- TlMn2In2Cl7 [#12]: r2SCAN+U+rVV10 normalized first moment of the occupied In 5s projected density of states about the VBM -1.86 eV, occupation n_5p per In atom 0.7, occupation n_3p per Cl atom 5.6, normalized first moment of the occupied Cl 3p projected density of states about the VBM -2.62 eV
- AgSbSCl2 [#63]: r2SCAN+rVV10 normalized first moment of the occupied S 3p projected density of states about the VBM -3.68 eV, occupation n_3p per Cl atom 5.5, normalized first moment of the occupied Cl 3p projected density of states about the VBM -3.23 eV
- K3UCl6 [P21/c]: r2SCAN+U normalized first moment of the occupied Cl 3p projected density of states about the VBM -4.05 eV
- BaYCuTe2S [Cmcm]: r2SCAN+rVV10 normalized first moment of the occupied Te 5s projected density of states about the VBM -10.75 eV, occupation n_5p per Te atom 4.9, normalized first moment of the occupied Te 5p projected density of states about the VBM -2.33 eV, occupation n_3p per S atom 5.0, normalized first moment of the occupied S 3p projected density of states about the VBM -3.51 eV
- RbYHgTe3 [#63]: r2SCAN+rVV10 normalized first moment of the occupied Te 5s projected density of states about the VBM -10.73 eV, occupation n_5p per Te atom 4.8, normalized first moment of the occupied Te 5p projected density of states about the VBM -1.96 eV
- LuAgS2 [#141]: r2SCAN meta-GGA normalized first moment of the occupied S 3p projected density of states about the VBM -3.72 eV
- K2HfBr4Cl2 [C2/m]: r2SCAN+rVV10 normalized first moment of the occupied Cl 3p projected density of states about the VBM -1.97 eV
- RbAcGeSe4 [#11]: r2SCAN+rVV10 normalized first moment of the occupied Ge 4s projected density of states about the VBM -9.40 eV, occupation n_4p per Ge atom 2.3, occupation n_4p per Se atom 4.6, normalized first moment of the occupied Se 4p projected density of states about the VBM -1.84 eV